Computed values

BEEF-vdW against the same mixture gives VNi6Al (space group P4/mmm) (compare: mixture) an energy in BEEF-vdW above the mixture of its competing phases of -10 meV per atom.